YAlGeO5 (space group No. 55) / r²SCAN with independent particles and HSE06's gap / Abbe number 60.9 / spread of the onset of absorption between polarisations 0.23 eV / electronic permittivity by independent particles 3.41